When Os₄Cd₃Si₃ (C2/m) is calculated with PET-MAD-S 1.6 (machine-learned potential), the volume of the unit cell (Z = 2) is 299.7 Å³.

When CH4SCl4 (P-1) is calculated with r2SCAN+D4, the cell volume V is 341.4 Å³, the number of atoms in the cell is 20 and the volume per atom is 17.07 Å³.

We ran rigid-ion Morse (force field) on Ba₂CaZnO₄ (Cmmm) and found that its volume of the unit cell (16 atoms) is 277.7 Å³.

When TcP (Pnma) is calculated with r²SCAN, the volume of the unit cell (8 atoms) is 108.2 Å³.

We ran r2SCAN+rVV10 on LiWBr5 (C2/m) and found that its unit cell volume (Z = 4) is 724.9 Å³ and its volume per atom is 25.89 Å³.

We ran PBEsol on RhCo3Al4 (P4/mmm) and found that its conventional cell volume (Z = 1) is 93.95 Å³.

We ran MACE-MPA-0 (machine-learned potential) on Ta₃Nb₂C₅ (Immm) and found that its unit-cell volume is 225.8 Å³, its number of formula units Z is 2 and its volume per atom is 11.29 Å³.

We ran r²SCAN on Ir₂Zn₂Sb (Pcca) and found that its volume of the conventional unit cell (Z = 4) is 327.6 Å³.

We ran MACE-MPA-0 (machine-learned potential) on LaCrTeO₆ (P312) and found that its unit cell volume is 123.8 Å³ and its number of formula units Z is 1.

When SrAuIn (P1̄) is calculated with HSE06, the volume of the conventional unit cell (6 atoms) is 163.1 Å³.

We ran PBE on Zr₄PtPd₃Ge₄ (Pm) and found that its unit cell volume is 208.6 Å³, its number of formula units Z is 1 and its volume per atom is 17.38 Å³.

We ran rev-vdW-DF2 on Sn₃Sb₆Te₁₁Se (Cm) and found that its volume of the conventional unit cell is 1356 Å³, its number of atoms in the cell is 42 and its volume per atom is 32.28 Å³.

We ran r²SCAN on TiPtAl (P6₃/mmc) and found that its cell volume (Z = 2) is 91.51 Å³ and its volume per atom is 15.25 Å³.

When Zn3WN4 (Pmn21) is calculated with SevenNet-l3i5 (machine-learned potential), the volume of the unit cell (16 atoms) is 202.1 Å³.

When 1144-type CsCaFe₄As₄ is calculated with r²SCAN, the unit cell volume is 212.9 Å³ and the number of atoms in the cell is 10.

We ran r²SCAN on rock-salt PaC and found that its unit cell volume is 131.6 Å³ and its number of formula units Z is 4.

We ran rev-vdW-DF2 on Bi₂S₂Te (R3m) and found that its volume of the unit cell (hexagonal axes) is 428.8 Å³ and its number of formula units Z is 3.

We ran r²SCAN on CaPtIn₃ (I4mm) and found that its unit-cell volume (Z = 2) is 244.9 Å³.

We ran LDA on HfMnRhGe (F4̄3m) and found that its unit cell volume (Z = 4) is 221.7 Å³ and its volume per atom is 13.86 Å³.

When BeAl2SiN4 (I-42m) is calculated with r²SCAN, the unit cell volume is 150.4 Å³ and the number of formula units Z is 2.

When Li2CuN (Pnma) is calculated with r2SCAN+rVV10, the volume of the conventional unit cell (16 atoms) is 167.8 Å³ and the volume per atom is 10.49 Å³.

When GeSi₃ (P3m1) is calculated with PET-OMAD-S (machine-learned potential), the unit-cell volume (4 atoms) is 82.36 Å³ and the volume per atom is 20.59 Å³.

When Cr₃Ir₇ (Amm2) is calculated with r²SCAN, the cell volume V (20 atoms) is 274.4 Å³.

We ran r2SCAN+rVV10 on Ag₄Te₃Se₂ (C2/m) and found that its unit cell volume is 478.6 Å³ and its number of atoms in the cell is 18.

We ran PBE on ZnIn₂S₄ (Cmcm) and found that its cell volume is 586.0 Å³ and its number of formula units Z is 4.

We ran HSE06 on TaPt₆Al (P4/mmm) and found that its unit cell volume is 120.9 Å³ and its number of atoms in the cell is 8.

We ran PBEsol on TaMo3Ir8Co4 (Cm) and found that its cell volume V is 429.8 Å³ and its number of atoms in the cell is 32.

When SnSi₃ (P3m1) is calculated with PBE, the unit cell volume is 95.81 Å³ and the number of atoms in the cell is 4.

We ran revPBE on GaBNP (P3m1) and found that its unit cell volume (Z = 1) is 49.56 Å³.

We ran PBEsol on Ta₃Hf₂N₅ (Amm2) and found that its unit cell volume is 220.3 Å³ and its number of atoms in the cell is 20.

We ran r²SCAN on ZrTi₂Al₅ (I4/mmm) and found that its cell volume V (Z = 2) is 265.8 Å³ and its volume per atom is 16.61 Å³.

When CaNaAuGeS₄ (C2) is calculated with r²SCAN, the volume of the unit cell (16 atoms) is 375.9 Å³.